{"compound": "Cs2MoF7 (cesium molybdenum fluoride)", "space_group": "C2/c", "method": "r2SCAN+U", "spontaneous magnetization [T]": 0.063}
{"compound": "Cs3KCd2F9 (cesium potassium cadmium fluoride)", "space_group": "P-3m1", "method": "r2SCAN", "spontaneous magnetization [T]": 0.040, "degree of spin polarisation at the Fermi energy [%]": -100}
{"compound": "C14H20MnN2O14", "space_group": "P-1", "method": "r2SCAN+U+rVV10", "spontaneous magnetization [T]": 0.12}
{"compound": "Co4Ni15Ge (cobalt nickel germanide)", "space_group": "P4/mmm", "method": "r2SCAN", "spontaneous magnetization [T]": 0.97, "degree of spin polarisation at the Fermi energy [%]": -70}
{"compound": "Br3 Cl1 Pu2", "space_group": "C2/m", "method": "r2SCAN+rVV10", "spontaneous magnetization [T]": 0.73, "degree of spin polarisation at the Fermi energy [%]": 100}
{"compound": "Ca3Ir3Si8 (calcium iridium silicide)", "space_group": "F-43m", "method": "r2SCAN", "spontaneous magnetization [T]": 0.022, "degree of spin polarisation at the Fermi energy [%]": 17}
{"compound": "Al3 B4 O12 Pu1", "space_group": "C2", "method": "r2SCAN", "spontaneous magnetization [T]": 0.32}
{"compound": "CaTaNb2O8 (calcium tantalum niobium oxide)", "space_group": "Cmmm", "method": "r2SCAN", "spontaneous magnetization [T]": 0.078, "degree of spin polarisation at the Fermi energy [%]": 100}
{"compound": "VH2Cl6", "space_group": "C2", "method": "r2SCAN+U+rVV10", "spontaneous magnetization [T]": 0.055}
{"compound": "KTlNiF6", "space_group": "P-31c", "method": "r2SCAN+U", "spontaneous magnetization [T]": 0.15}
{"compound": "CrTiSe4", "space_group": "P2/m", "method": "r2SCAN+rVV10", "spontaneous magnetization [T]": 0.22, "degree of spin polarisation at the Fermi energy [%]": 48}
{"compound": "Fe-Co-Ni compound FeCo3Ni8", "space_group": "P-31m", "method": "r2SCAN", "spontaneous magnetization [T]": 1.30, "degree of spin polarisation at the Fermi energy [%]": -67}
{"compound": "Mo2MnB2 (molybdenum manganese boride)", "space_group": "Immm", "method": "r2SCAN", "spontaneous magnetization [T]": 0.49, "degree of spin polarisation at the Fermi energy [%]": -8}
{"compound": "Ni2CoSe4", "space_group": "Cm", "method": "r2SCAN", "spontaneous magnetization [T]": 0.018, "degree of spin polarisation at the Fermi energy [%]": -31}
{"compound": "Sc-Hf-Zr compound Sc6HfZr2", "space_group": "C2/m", "method": "r2SCAN", "spontaneous magnetization [T]": 0.16, "degree of spin polarisation at the Fermi energy [%]": 0.0}
{"compound": "AgCu4F8", "space_group": "C2/m", "method": "r2SCAN", "spontaneous magnetization [T]": 0.18, "degree of spin polarisation at the Fermi energy [%]": -100}
{"compound": "Li3NpTi2Se6 (lithium neptunium titanium selenide)", "space_group": "C2/m", "method": "r2SCAN", "spontaneous magnetization [T]": 0.28, "degree of spin polarisation at the Fermi energy [%]": 100}
{"compound": "Ti-Co-Au compound Ti5Co4Au", "space_group": "P4/mmm", "method": "r2SCAN", "spontaneous magnetization [T]": 0.37, "degree of spin polarisation at the Fermi energy [%]": 51}
{"compound": "Hf-Co compound Hf2Co7", "space_group": "Fmmm", "method": "r2SCAN", "spontaneous magnetization [T]": 0.98, "degree of spin polarisation at the Fermi energy [%]": -58}
{"compound": "AgMnHF6", "space_group": "P1", "method": "r2SCAN+U", "spontaneous magnetization [T]": 0.31}
{"compound": "FeSi2", "space_group": "P4/mmm", "method": "r2SCAN", "spontaneous magnetization [T]": 0.048, "degree of spin polarisation at the Fermi energy [%]": 73}
{"compound": "U2AmO6 (uranium americium oxide)", "space_group": "P2", "method": "r2SCAN+U", "spontaneous magnetization [T]": 0.86}
{"compound": "La-Ga-Bi compound La5Ga2Bi2", "space_group": "Cmce", "method": "r2SCAN+rVV10", "spontaneous magnetization [T]": 0.042, "degree of spin polarisation at the Fermi energy [%]": 77}
{"compound": "La5 Sb1 Si2", "space_group": "I4/mcm", "method": "r2SCAN", "spontaneous magnetization [T]": 0.098, "degree of spin polarisation at the Fermi energy [%]": 40}